crystal & space group & functional & result \\
\hline
Ag2Al7Sc3 & R-3m & r2SCAN & EFG Vzz (Ag) -1.96 ×10²¹ V/m²; EFG asymmetry parameter η at the Ag site 0.00 \\
BCCuY & P4/nmm & r2SCAN & EFG Vzz (B) -2.21 ×10²¹ V/m²; EFG asymmetry parameter η at the B site 0.00; magnitude of the B quadrupole coupling constant 2.17 MHz; highest B NQR frequency 1.08 MHz; EFG Vzz (C) -3.41 ×10²¹ V/m²; EFG asymmetry parameter η at the C site 0.00 \\